| crystal | space group | system | method | remark | net spin moment [μ_B/atom] |
|---|---|---|---|---|---|
| tetragonal PtPdNiFe | P4<sub>2</sub>/mmc, no. 131 | - | r²SCAN | - | 1.26 |
| cubic Hg<sub>2</sub>Pd | Fm-3m, no. 225 | - | GGA-PBEsol | - | 0.00 |
| orthorhombic CsB<sub>3</sub>H<sub>8</sub> | Cmc2<sub>1</sub>, no. 36 | - | r²SCAN | - | 0.00 |
| cubic Be<sub>18</sub>Fe<sub>2</sub>MoV<sub>2</sub> | Fd-3m, no. 227 | - | r²SCAN | the magnetic order is undecided | 0.32 |
| orthorhombic FeAgKSe<sub>2</sub> | Cccm, no. 66 | - | r²SCAN | - | 0.00 |
| cubic elpasolite VKRb<sub>2</sub>F<sub>6</sub> | - | -3.6% uniaxial strain along [111] | WC | - | 0.20 |
| tetragonal RuLaGe | P4/nmm, no. 129 | - | r2SCAN+rVV10 | - | 0.00 |
| monoclinic In<sub>2</sub>Mg<sub>3</sub>N<sub>4</sub> | C2, no. 5 | - | r²SCAN | - | 0.00 |
| tetragonal AlTi<sub>4</sub>Si<sub>7</sub> | I-4m2, no. 119 | - | r²SCAN | - | 0.00 |
| monoclinic TcVCl<sub>4</sub>F<sub>2</sub> | C2/m, no. 12 | - | r2SCAN+U | - | 0.00 |
| tetragonal Cr<sub>2</sub>Y<sub>2</sub>O<sub>7</sub> | I4<sub>1</sub>/a, no. 88 | - | r2SCAN+U | - | 0.36 |
| rhombohedral PbIrRbH<sub>6</sub> | R3m, no. 160 | - | r²SCAN | - | 0.00 |
| tetragonal BiPbO<sub>2</sub>Br | I4mm, no. 107 | - | r²SCAN | - | 0.00 |
| tetragonal Ca<sub>3</sub>BC<sub>2</sub> | P4/mmm, no. 123 | - | r²SCAN | - | 0.11 |
| TiNbAs | I4/mmm | - | r²SCAN | - | 0.00 |
| orthorhombic LuK<sub>2</sub>F<sub>5</sub> | Cmcm, no. 63 | - | r2SCAN+rVV10 | - | 0.00 |
| hexagonal CoBC | P-6m2, no. 187 | - | r²SCAN | - | 0.63 |
| rhombohedral HfYC<sub>2</sub> | R-3m, no. 166 | - | GGA-PBE | - | 0.00 |
| rhombohedral Cs<sub>2</sub>SrTe<sub>2</sub>O<sub>6</sub> | R-3m, no. 166 | - | r2SCAN+rVV10 | - | 0.00 |
| PbZrO3 | Ima2 | - | GGA-PBEsol | - | 0.00 |
| tetragonal SnBaLi<sub>2</sub>S<sub>4</sub> | I-42m, no. 121 | - | vdW-DF-cx | - | 0.00 |
| TiMoSn | Cmcm | - | r²SCAN | - | 0.00 |
| monoclinic AuAgBr<sub>3</sub>Cl | C2, no. 5 | - | r2SCAN+rVV10 | - | 0.00 |
| rhombohedral Sn2AsBr | R-3m | - | r2SCAN+rVV10 | - | 0.00 |